{"formula": "MgO4Pb3", "sg": "P63/m", "xc": "r2SCAN meta-GGA", "unit cell volume (Z = 2) [Å³]": 342.6, "volume per atom [Å³]": 21.41}